Computed values

Within HSE06 hybrid DFT, Lu2TeSI2 in P21/m is found to have a unit cell volume (12 atoms) of 480.1 Å³ and a volume per atom of 40.01 Å³.